{"formula": "(110)-oriented Ta2Ge surface", "sg": "I4/mcm, tetragonal", "case": "terminated by a half layer of Ge, with Ta beneath", "xc": "r2SCAN", "directionally averaged tensile surface stress [N/m]": 4.6}
{"formula": "(11-2)-oriented Ca2FeRhO6 surface", "sg": "P-1, triclinic", "case": "terminated by a half layer of O, with Ca2FeRhO2 beneath", "xc": "r2SCAN", "directionally averaged tensile surface stress [N/m]": 0.3}
{"formula": "(100)-oriented Rh2WO6 surface", "sg": "P4_2/mnm, tetragonal", "case": "terminated by 3 O, with Rh2W beneath", "xc": "r2SCAN", "directionally averaged tensile surface stress [N/m]": 0.1}
{"formula": "(110)-oriented inverse Heusler Mn2RhGa surface", "case": "Mn2RhGa-terminated, with Mn2RhGa beneath", "xc": "r2SCAN", "directionally averaged tensile surface stress [N/m]": 1.9}
{"formula": "(021)-oriented BaVN2 surface", "sg": "Cmce, orthorhombic", "case": "VN2-terminated, with BaV beneath", "xc": "r2SCAN", "directionally averaged tensile surface stress [N/m]": -0.4}
{"formula": "(31-2)-oriented BiSe2 surface", "sg": "C2/m, monoclinic", "case": "Se-terminated, with Se, Se and Bi beneath", "xc": "r2SCAN+rVV10", "directionally averaged tensile surface stress [N/m]": -0.1}
{"formula": "(001)-oriented Li8Bi2PdO10 surface", "sg": "C2/m, monoclinic", "case": "Li-terminated, with O beneath", "xc": "r2SCAN", "directionally averaged tensile surface stress [N/m]": -0.1}
{"formula": "(110)-oriented Gd3ScO surface", "sg": "Pm-3m, cubic", "case": "terminated by a half layer of Gd, with GdScO beneath", "xc": "r2SCAN", "directionally averaged tensile surface stress [N/m]": 0.4}
{"formula": "In3SbTe2", "sg": "Immm", "case": "(011) surface, ending in half a plane of In over Te, In and Sb", "xc": "r2SCAN+rVV10", "directionally averaged tensile surface stress [N/m]": 0.8}
{"formula": "(112)-oriented ScMn2BC surface", "sg": "Cmcm, orthorhombic", "case": "Mn-terminated, with B beneath", "xc": "r2SCAN", "directionally averaged tensile surface stress [N/m]": 0.5}
{"formula": "(110)-oriented RhSbO4 surface", "sg": "I4_1md, tetragonal", "case": "terminated by 2 O, with RhSb beneath", "xc": "r2SCAN", "directionally averaged tensile surface stress [N/m]": 1.7}
{"formula": "(103)-oriented ZrNi2Si2 surface", "sg": "I4/mmm, tetragonal", "case": "Ni-terminated, with Si beneath", "xc": "r2SCAN", "directionally averaged tensile surface stress [N/m]": 1.5}